r2SCAN+rVV10 run on KBr(001) covered by Zr(0001) (remark: this method failed a lab check: a work of adhesion's change between two substrates) finished: work of separation = 0.53 J/m², work of adhesion (at most twice the metal's surface energy) = 0.53 J/m², contact angle = 137 degrees
DFT (r2SCAN) run on CuV6O15 in Fmm2, No. 42 finished: density = 3.53 g/cm³, energy above competing phases = 26 meV/atom, cohesive energy = 5.74 eV/atom, states at Fermi level = 0.13 per eV per atom
HSE06@PBE run on As2Se3 (arsenic(III) selenide) in C2/m, No. 12 finished: theoretical band gap = 1.06 eV [measured: As2Se3 (amorphous): optical gap = 1.75 eV (approximate)]
r2SCAN with HSE06 band edges run on BiIrS in P213, S vacancy (remark: further charges may be stable) finished: transition level above valence band (0/-1) = 1.18 eV, transition level below conduction band (0/-1) = 0.22 eV